DFT results

Cd2SnGeO6 (R3) by SevenNet-l3i5 (machine-learned potential) → volume of the unit cell (hexagonal axes, 30 atoms) 381.9 Å³
RhPt$_2$Cd (No. 12) by MACE-MPA-0 (machine-learned potential) → volume of the unit cell 127.5 Å³, number of atoms in the cell 8, volume per atom 15.94 Å³
Hf$_2$AlN (No. 12) by PET-OMat-S (machine-learned potential) → volume of the unit cell 126.9 Å³, number of formula units Z 2, volume per atom 15.86 Å³
MgH$_2$ (No. 62) by DFT-PBEsol → volume of the unit cell 97.06 Å³, number of formula units Z 4, volume per atom 8.088 Å³
AgCuGa$_2$O$_4$ (No. 187) by LDA+U → volume of the unit cell (8 atoms) 88.36 Å³, volume per atom 11.04 Å³
Bi2Sn3As6 (R3m) by MACE-MPA-0 (machine-learned potential) → volume of the unit cell (hexagonal axes) 855.0 Å³, number of atoms in the cell 33
HgZnS2 (R3m) by r2SCANh → volume of the unit cell (hexagonal axes) 270.4 Å³, number of atoms in the cell 12, volume per atom 22.53 Å³
HfTi$_3$CN (No. 38) by PET-OMAD-S (machine-learned potential) → volume of the unit cell (Z = 2) 158.3 Å³, volume per atom 13.20 Å³
CoAlSb (No. 216) by DFT (LDA) → volume of the unit cell 191.9 Å³, number of atoms in the cell 12
Au$_3$In$_3$S$_3$TeSe$_2$ (No. 8) by PET-OMat-S (machine-learned potential) → volume of the unit cell 695.9 Å³, number of formula units Z 2, volume per atom 29.00 Å³
Rh$_3$Pd$_2$Ni$_2$ (No. 160) by DFT-PBE → volume of the unit cell (hexagonal axes) 286.9 Å³, number of atoms in the cell 21, volume per atom 13.66 Å³
V$_6$Mn$_4$CoPd (No. 139) by DFT-PBEsol → volume of the unit cell (Z = 2) 286.0 Å³, volume per atom 11.92 Å³
Ba$_2$InSbSe$_5$ (No. 36) by rev-vdW-DF2 → volume of the unit cell (36 atoms) 1080 Å³, volume per atom 29.99 Å³
rock-salt HfC (No. 225) by DFT-PBE → volume of the unit cell (Z = 4) 100.7 Å³
HfV$_6$P$_4$ (No. 187) by DFT-PBEsol → volume of the unit cell (Z = 1) 144.9 Å³, volume per atom 13.17 Å³
TiCo$_3$ (No. 194) by EAM (force field) → volume of the unit cell 201.5 Å³, number of formula units Z 4, volume per atom 12.59 Å³
MgSe (No. 194) by r2SCAN+rVV10 → volume of the unit cell (Z = 2) 97.09 Å³, volume per atom 24.27 Å³
Ba$_2$AgAu$_3$In$_4$ (No. 115) by DFT-r2SCAN → volume of the unit cell 264.1 Å³, number of atoms in the cell 10
LiMg$_2$AlSe$_4$ (No. 82) by DFT-r2SCAN → volume of the unit cell (16 atoms) 393.9 Å³
Zn$_3$As$_2$ (No. 224) by DFT-PBEsol → volume of the unit cell 198.7 Å³, number of atoms in the cell 10, volume per atom 19.87 Å³
TaRh$_2$Al (No. 225) by BEEF-vdW → volume of the unit cell 244.4 Å³, number of atoms in the cell 16
GaNbS$_2$Se$_2$ (No. 156) by PBE+D3(BJ) → volume of the unit cell 117.1 Å³, number of atoms in the cell 6
CuSb$_6$O$_8$(SO$_4$)$_2$ (No. 2) by r2SCAN+rVV10 → volume of the unit cell 363.0 Å³, number of formula units Z 1
BaAc$_2$Si$_2$O$_8$ (No. 148) by DFT-r2SCAN → volume of the unit cell (hexagonal axes, Z = 3) 546.8 Å³
Co$_2$AlSi (No. 123) by SevenNet-0 (machine-learned potential) → volume of the unit cell 44.91 Å³, number of atoms in the cell 4, volume per atom 11.23 Å³
AlGeTaO6 (P42nm) by DFT-r2SCAN → volume of the unit cell 179.7 Å³, number of atoms in the cell 18
Ti2Pd3Cu (P4mm) by DFT-r2SCAN → volume of the unit cell (Z = 1) 88.38 Å³
BaSrMo2O8 (Pm) by PET-OMAD-S (machine-learned potential) → volume of the unit cell 194.0 Å³, number of atoms in the cell 12
Ca-Al-Bi compound Ca4AlBi (P4mm, #99) by DFT-PBE → volume of the unit cell 199.9 Å³, number of formula units Z 1
InGa2P2Sb (Cm) by DFT-HSE06 → volume of the unit cell (24 atoms) 597.9 Å³, volume per atom 24.91 Å³
In2TeSe (R3m) by DFT (LDA) → volume of the unit cell (hexagonal axes, 12 atoms) 374.6 Å³
GaAl$_3$P$_2$Bi$_2$ (No. 160) by MACE-MPA-0 (machine-learned potential) → volume of the unit cell (hexagonal axes) 631.4 Å³, number of formula units Z 3, volume per atom 26.31 Å³